Computed values

r2SCAN gives Al2Dy3 (space group P42/mnm) a μ_net without 4f moments of 0.00 μB per formula unit. r2SCAN gives LaNi4Si (space group Cmmm) a 44 component of the elastic stiffness tensor in Voigt notation of 46.9 GPa, a 55 component of the elastic stiffness tensor in Voigt notation of 84.6 GPa and a 66 component of the elastic stiffness tensor in Voigt notation of 41.9 GPa. PET-OMAD-S (machine-learned potential) gives As2CaSrZn (space group Cmc21) (+0.8% (100) biaxial strain) a strain-induced change in total energy of 0.772 meV atom⁻¹ and an average in-plane normal stress (+ tensile, − compressive) of 0.626 GPa. HSE06 predicts that the Sr 3d5/2 core level of Sr4Nb2O9 (space group P63/m) has a core-electron binding energy (CEBE) measured from the VB top of 129.42 eV. r²SCAN+rVV10 predicts that BaGaSr (space group I4mm) has a σ_abs/V for a small spherical nanoparticle in water at λ = 400–700 nm of 37 μm²/μm³ and a σ_abs/V for a small spherical nanoparticle in water at λ = 700–1350 nm of 7.7 μm²/μm³. HSE06 predicts that Br8Fe2Os (space group C2/m) has a max. abs. magnetic moment per Fe atom (within atomic spheres) of 3.49 μB and a max. abs. magnetic moment per Os atom (within atomic spheres) of 1.30 μB. r²SCAN and r²SCAN+rVV10 gives C12H14N4 (space group P-1) a maximum polar-mode LO frequency ω_LO of 3256 cm^-1. r²SCAN+rVV10 gives a (001)-oriented surface of C4H14Br4N2Pb (space group P-1) (a half layer of Pb termination above 2 Br and, on the other side, a half layer of Pb termination above 2 Br, 2 H, 2 H and 2 N) an average surface energy of 0.35 J/m^2 and a mean surface stress (f_xx + f_yy)/2 (tension positive) of 0.2 N/m. r2SCAN gives K2AgAuS2 (space group Pmmn) a V/N of 25 Å3/atom. r²SCAN+rVV10 gives C34H26Co2N8O10 (space group P-1) a V/N of 10 Å3/atom. optPBE-vdW gives a neutral Pd vacancy (site 2 of 3) in CuPd3Zn (space group Cmcm) (periodic cell with 30 atoms) a near-Fermi-level density of states (DOS, window half-width ≈ 0.4 eV) of 0.514 states/eV per atom. r2SCAN predicts that NiSb2Zr6 (space group P-62m) has a shear modulus of elasticity of 67.0 GPa, an E of 170 GPa, a Poisson ratio of 0.27, a theoretical density of 7.34 g/cm3, a hydrostatic bulk modulus of 121 GPa and an A^U of 0.19. LDA gives shandite Co3S2Sn2 a longitudinal elastic wave velocity of 5.36 km s⁻¹, a v_T of 2.99 km s⁻¹ and a Debye temp. of 405 K. r2SCAN predicts that AuBi (space group Cmcm) has an EFG V_zz (Bi) of -8.22 ×10²¹ V/m², an electric field gradient asymmetry η at the bismuth nucleus of 0.06, a magnitude of the Bi quadrupole coupling constant of 83.9 MHz and a maximum bismuth nuclear quadrupole resonance (NQR) frequency of 14.0 MHz. r²SCAN+U gives Ba4Mn3O12Ti (space group R-3m) a Mn–O nearest-neighbor distance of 1.89 Å, a Ti–O nearest-neighbor distance of 1.99 Å and a Ba–O nearest-neighbor distance of 2.81 Å. r²SCAN+rVV10 gives NbPo2 (space group R3m) an abs(m_spin) on Nb (SOC) of 0.68 μB and a net spin moment with SOC of 0.89 μB per formula unit.